DFT results

When monoclinic SbAlB2P4 (Pm) is calculated with r²SCAN, the DOS within ~0.2 eV of EF is 0.144 states/eV per atom.

When cubic ZnPtNiMg (F-43m) (in the unit cell of MgIrPtZn) is calculated with PBEsol+SOC, the DOS within ~0.2 eV of EF is 0.502 states/eV per atom and the max. atomic spin moment ms is 0.001 Bohr magnetons.

When tetragonal Zr3Ti (P4/mmm) (in the unit cell of TiTa3) is calculated with r²SCAN, the DOS within ~0.2 eV of EF is 1.278 states/eV per atom, the average Fermi velocity is 4.002 10⁵ m/s, the orientationally averaged unscreened plasma frequency is 6.473 eV, the ωp (basal plane) is 6.369 eV, the free-carrier plasma energy in the c direction is 6.677 eV and the ρ0λ averaged over transport directions is 6.050 10⁻¹⁶ Ω m².

We ran optB88-vdW on orthorhombic PdNiZr2 (Pmc21) and found that its DOS within ~0.2 eV of EF is 0.903 states/eV per atom.

We ran rev-vdW-DF2 on cubic Mn4NbZr (F-43m) (noncollinear tetrahedral spin configuration) and found that its DOS within ~0.2 eV of EF is 1.805 states/eV per atom and its max. atomic spin moment ms is 0.029 Bohr magnetons.

When tetragonal Zr2Ge (I4/mcm) is calculated with LDA, the DOS within ~0.2 eV of EF is 0.501 states/eV per atom.

When the (001) surface of Ir2Ni (I4/mmm) (16.2 Å film) is calculated with vdW-DF-C09, the DOS within ~0.2 eV of EF is 1.487 states/eV per atom.

When tetragonal Pt3P2 (P-4m2) is calculated with r²SCAN, the DOS within ~0.2 eV of EF is 0.595 states/eV per atom, the orientationally averaged unscreened plasma frequency is 4.093 eV, the ωp (basal plane) is 4.170 eV, the free-carrier plasma energy in the c direction is 3.934 eV, the ρ0λ averaged over transport directions is 13.98 10⁻¹⁶ Ω m² and the ρλ figure of merit for basal-plane transport is 14.99 10⁻¹⁶ Ω m².

When triclinic Ge3C5 (P1) is calculated with MS-PBEl, the DOS within ~0.2 eV of EF is 0.041 states/eV per atom.

When the monoclinic MoTi5C6 (010) surface (C2/m) (film 4.6 angstroms in thickness) is calculated with r²SCAN, the DOS within ~0.2 eV of EF is 0.546 states/eV per atom.

We ran PBEsol on trigonal SnAu2In2 (P3m1) (remark: doubtful) and found that its DOS within ~0.2 eV of EF is 0.439 states/eV per atom.

When Sc3GeSe2 (Immm) is calculated with rSCAN, the DOS within ~0.2 eV of EF is 0.327 states/eV per atom.

We ran M06-SX on trigonal AlNi4Hf2Mg (P-3m1) (biaxially strained by +1% in the (10-10) plane) and found that its DOS within ~0.2 eV of EF is 0.367 states/eV per atom.

When Ge5Si2C (P3m1) (+0.75% uniaxial strain along [11-20]) is calculated with WC, the DOS within ~0.2 eV of EF is 0.084 states/eV per atom.

When cubic InCuAuZr (F-43m) is calculated with r²SCAN, the DOS within ~0.2 eV of EF is 0.354 states/eV per atom.

We ran r2SCAN+rVV10 on 1T-TiSe2 (P-3m1) and found that its DOS within ~0.2 eV of EF is 0.228 states/eV per atom and its average Fermi velocity is 3.258 10⁵ m/s.

We ran r²SCAN on orthorhombic Pt2La3Ge2 (Immm) (in the unit cell of La3Ni2Ge2) and found that its DOS within ~0.2 eV of EF is 0.563 states/eV per atom.

We ran HSE06 on rhombohedral VWTaC3 (R3) and found that its DOS within ~0.2 eV of EF is 0.600 states/eV per atom.

When monoclinic NiPdTa2Si4 (Pm) is calculated with r²SCAN, the DOS within ~0.2 eV of EF is 0.382 states/eV per atom.

When tetragonal GaPt2TiLa (I-4m2) is calculated with LDA, the DOS within ~0.2 eV of EF is 0.935 states/eV per atom.

When the rhombohedral Y3N2 (11-20) surface (R-3m) (film 6.9 angstroms in thickness) is calculated with r2SCAN+SOC, the DOS within ~0.2 eV of EF is 0.687 states/eV per atom.

When the (110) surface of VMo (Pm-3m) (6.4 Å film) is calculated with LDA, the DOS within ~0.2 eV of EF is 1.292 states/eV per atom.

When Sc2TiN3 (I4/mmm) is calculated with r2SCAN+SOC, the DOS within ~0.2 eV of EF is 0.218 states/eV per atom.

We ran WC on MgIn3 (I4/mmm) and found that its DOS within ~0.2 eV of EF is 0.403 states/eV per atom and its average Fermi velocity is 12.17 10⁵ m/s.